dielectric-dependent PBE0 run on interface between Ta0.8Sn0.2O2.4 and monolayer WSe2 (remark: a learned potential made the glass; this method failed its lab check) finished: computed Eg (insulator) = 5.524 eV